{"formula": "Li2MnGeO5", "sg": "P4/nmm", "xc": "PBE+U", "volume of the conventional unit cell (18 atoms) [Å³]": 193.7, "volume per atom [Å³]": 10.76}
{"formula": "CdMg2Te3", "sg": "Cc, no. 9", "xc": "r²SCAN", "unit cell volume (Z = 4) [Å³]": 822.0}
{"formula": "IrY4Te", "sg": "Pnma, no. 62", "xc": "r²SCAN", "conventional cell volume [Å³]": 640.1, "number of atoms in the cell": 24}
{"formula": "Al2CdBa2O6", "sg": "C2/m, no. 12", "xc": "MACE-MPA-0 (machine-learned potential)", "unit cell volume (Z = 2) [Å³]": 361.5}
{"formula": "Al3ZnPt12", "sg": "P4/mmm, no. 123", "xc": "PBE", "cell volume V [Å³]": 241.0, "number of formula units Z": 1}
{"formula": "Al4P3As", "sg": "R3m, no. 160", "xc": "LDA", "unit-cell volume (hexagonal axes, 24 atoms) [Å³]": 494.4, "volume per atom [Å³]": 20.60}
{"formula": "GaNiY", "sg": "P63/mmc, no. 194", "xc": "PBEsol", "conventional cell volume (Z = 2) [Å³]": 107.4, "volume per atom [Å³]": 17.91}
{"formula": "majindeite (Mo3Mg2O8)", "xc": "HSE06", "volume of the unit cell [Å³]": 282.4, "number of formula units Z": 2}
{"formula": "Be2Mg3Se2Te3", "sg": "Imm2, no. 44", "xc": "MACE-MPA-0 (machine-learned potential)", "cell volume V [Å³]": 533.7, "number of formula units Z": 2}
{"formula": "Nb6TiN7", "sg": "R-3m, no. 166", "xc": "LAK", "conventional cell volume (hexagonal axes, Z = 3) [Å³]": 467.9, "volume per atom [Å³]": 11.14}
{"formula": "YNb4S8", "sg": "P63/mmc", "xc": "r²SCAN", "volume of the conventional unit cell [Å³]": 537.9, "number of atoms in the cell": 26}
{"formula": "Pb6S5", "sg": "C2/m, no. 12", "xc": "r²SCAN+rVV10", "cell volume (Z = 2) [Å³]": 599.3}
{"formula": "YInGe2O7", "sg": "C2", "xc": "r²SCAN", "cell volume [Å³]": 295.1, "number of atoms in the cell": 22}
{"formula": "ZrSrO2S", "sg": "P4mm, no. 99", "xc": "rSCAN", "unit-cell volume [Å³]": 92.30, "number of atoms in the cell": 5}
{"formula": "GaFe2MoN", "sg": "P4/mmm, no. 123", "xc": "r²SCAN", "unit-cell volume [Å³]": 59.35, "number of formula units Z": 1}
{"formula": "CdSrF4", "sg": "R-3m, no. 166", "xc": "PET-MAD-S 1.6 (machine-learned potential)", "volume of the unit cell (hexagonal axes) [Å³]": 260.9, "number of atoms in the cell": 18, "volume per atom [Å³]": 14.49}